First-principles data

| Compound | Symmetry | Functional | Remark | Result |
|---|---|---|---|---|
| SrV3In5 | Ibca, No. 73 | r2SCAN | - | total spin moment 0.21 μB per formula unit |
| Hf2ZrCrN4 | Pmmm | r2SCAN+SOC | another spin order may be lower | total moment μ_tot 2.91 μB per formula unit |
| PbFCl-type samarium oxychloride | - | r2SCAN | other calculations of this phase find no net moment | total spin moment per formula unit 5.00 μB |
| MnIr4Ga3 | I4/mmm | r2SCAN | - | net magnetic moment 4.55 μB per formula unit |
| YFe3Sn2 | P-62m | PBE | another spin order may be lower | magnetic moment 5.63 μB/formula unit |
| Mn3GeC | Pm-3m, No. 221 | r2SCAN | - | magnetic moment 0.00 μB/formula unit |
| Ba3Se | R-3m | r2SCAN+rVV10 | - | net moment per formula unit 0.00 μB |
| K2ZnTe2 | P4_2/mcm, No. 132 | r2SCAN+rVV10 | - | magnetic moment 0.00 μB/formula unit |